- Ca3Pt (space group Pnma): r²SCAN energy above hull 5 meV/atom, cohesive energy 3.62 eV/atom, states at Fermi level 0.56 per eV per atom, unenhanced Sommerfeld coefficient 5.28 mJ/(mol K²), density 4.31 g/cm³, formation energy with spin-orbit coupling -0.617 eV/atom
- Zr2NiIr (space group P21/m): r²SCAN energy above hull 0.0 meV/atom, cohesive energy 6.53 eV/atom, states at Fermi level 0.75 per eV per atom, unenhanced Sommerfeld coefficient 7.08 mJ/(mol K²), density 10.26 g/cm³, formation energy with spin-orbit coupling -0.734 eV/atom
- Rh6Zn5Si (space group Immm): r²SCAN energy above hull 0.0 meV/atom, cohesive energy 4.32 eV/atom, states at Fermi level 0.34 per eV per atom, unenhanced Sommerfeld coefficient 9.5 mJ/(mol K²), density 10.26 g/cm³
- ZrV6Ga6 (space group Immm): r²SCAN energy above hull 96 meV/atom, cohesive energy 4.21 eV/atom, states at Fermi level 0.55 per eV per atom, unenhanced Sommerfeld coefficient 16.8 mJ/(mol K²), density 6.68 g/cm³
- Ta7Ir (space group Pm-3): r²SCAN energy above hull 11 meV/atom, cohesive energy 8.12 eV/atom, states at Fermi level 0.90 per eV per atom, unenhanced Sommerfeld coefficient 16.96 mJ/(mol K²), density 17.17 g/cm³, formation energy with spin-orbit coupling -0.281 eV/atom
- SrMg6Ag6 (space group Immm): r²SCAN energy above hull 51 meV/atom, cohesive energy 2.42 eV/atom, states at Fermi level 0.42 per eV per atom, unenhanced Sommerfeld coefficient 13.0 mJ/(mol K²), density 5.45 g/cm³
- Mg3Au4Al7 (space group C2/m): r²SCAN energy above hull 77 meV/atom, cohesive energy 3.51 eV/atom, states at Fermi level 0.27 per eV per atom, unenhanced Sommerfeld coefficient 8.8 mJ/(mol K²), density 6.98 g/cm³, formation energy with spin-orbit coupling -0.393 eV/atom
- Co3Ir (space group P-6m2): r²SCAN energy above hull 63 meV/atom, cohesive energy 5.26 eV/atom, states at Fermi level 0.82 per eV per atom, unenhanced Sommerfeld coefficient 7.76 mJ/(mol K²), density 12.84 g/cm³, formation energy with spin-orbit coupling 0.057 eV/atom
- Hf2Pd4ZnAl (space group P-3m1): r²SCAN energy above hull 33 meV/atom, cohesive energy 5.02 eV/atom, states at Fermi level 0.58 per eV per atom, unenhanced Sommerfeld coefficient 10.96 mJ/(mol K²), density 10.83 g/cm³, formation energy with spin-orbit coupling -0.747 eV/atom
- Sr2CuS3 (space group Immm): r²SCAN energy above hull 83 meV/atom, cohesive energy 4.38 eV/atom, states at Fermi level 0.11 per eV per atom, unenhanced Sommerfeld coefficient 1.56 mJ/(mol K²), density 3.92 g/cm³
- GdSi2 (space group P6/mmm): r²SCAN energy above hull 46 meV/atom, cohesive energy 5.03 eV/atom, states at Fermi level 0.34 per eV per atom, unenhanced Sommerfeld coefficient 2.37 mJ/(mol K²), density 6.12 g/cm³; vs expt.: GdSi2 (phase not stated): density = 6.43 g/cm³
- Zr3Rh2PdAl3 (space group P-62m): r²SCAN energy above hull 0.0 meV/atom, cohesive energy 5.65 eV/atom, states at Fermi level 0.45 per eV per atom, unenhanced Sommerfeld coefficient 9.63 mJ/(mol K²), density 7.11 g/cm³
- CaPb2As2 (space group R-3m): r2SCAN+rVV10 energy above hull 0.0 meV/atom, cohesive energy 3.56 eV/atom, states at Fermi level 0.018 per eV per atom, unenhanced Sommerfeld coefficient 0.20 mJ/(mol K²), density 7.06 g/cm³, formation energy with spin-orbit coupling -0.613 eV/atom
- La2Rh6SnB (space group R-3m): r²SCAN energy above hull 78 meV/atom, cohesive energy 5.62 eV/atom, states at Fermi level 0.63 per eV per atom, unenhanced Sommerfeld coefficient 14.9 mJ/(mol K²), density 9.20 g/cm³, formation energy with spin-orbit coupling -0.626 eV/atom
- CaEuPBr (space group R3m): r2SCAN+rVV10 energy above hull 8 meV/atom, cohesive energy 4.22 eV/atom, states at Fermi level 0.20 per eV per atom, unenhanced Sommerfeld coefficient 1.88 mJ/(mol K²), density 4.55 g/cm³
- Co25Si9 (space group P-3): r²SCAN energy above hull 38 meV/atom, cohesive energy 4.93 eV/atom, states at Fermi level 0.78 per eV per atom, unenhanced Sommerfeld coefficient 62.9 mJ/(mol K²), density 7.87 g/cm³